{"compound": "C4H6I2N2Zn", "space_group": "#63", "method": "RS-DDH", "computed minimum vertical band gap [eV]": 6.703}
{"compound": "BiInMoO6", "space_group": "P-31c", "method": "DFT (r2SCAN)", "bulk modulus B [GPa]": 133}
{"compound": "Cd3BeS4", "space_group": "#215", "system": "V_{Be}", "method": "hybrid DFT (HSE06)", "remark": "further charges may be stable", "(4+/2+) CTL above the VBM [eV]": 0.22, "(4+/2+) CTL below the CBM [eV]": 2.53, "(2+/0) CTL above the VBM [eV]": 0.97, "(2+/0) CTL below the CBM [eV]": 1.79, "(0/2-) CTL above the VBM [eV]": 1.05, "(0/2-) CTL below the CBM [eV]": 1.71}
{"compound": "ZnNi17O18(SeO3)2", "space_group": "R-3m", "method": "r²SCAN+U", "remark": "the magnetic order is undecided", "maximum magnetic moment on an individual atom [Bohr magnetons]": 1.67, "magnetic polarization J [T]": 0.15, "ferromagnetic stabilization energy relative to the lowest competing magnetic order [meV per magnetic atom]": -85}
{"compound": "HfZrB4", "space_group": "#47", "method": "DFT (r2SCAN)", "C44 [GPa]": 263, "C55 [GPa]": 271, "C66 [GPa]": 263}
{"compound": "Y3Sc", "space_group": "Pmmn", "method": "DFT (r2SCAN)", "net magnetic moment μ [Bohr magnetons per atom]": 0.69}
{"compound": "BaGa3Ge", "space_group": "I4mm", "method": "DFT (r2SCAN)", "Ba 5d PDOS at E_F (states/eV/Ba atom)": 0.16, "Ga 4s PDOS at E_F (states/eV/Ga atom)": 0.054, "Ga 4p PDOS at E_F (states/eV/Ga atom)": 0.16, "Ge 4s PDOS at E_F (states/eV/Ge atom)": 0.022, "Ge 4p PDOS at E_F (states/eV/Ge atom)": 0.12}
{"compound": "Hf2Pd2Sn", "space_group": "#127", "method": "DFT (r2SCAN)", "occupation n_5p per Sn atom": 2.9, "occupied Sn 5p band centre relative to E_F [eV]": -3.48}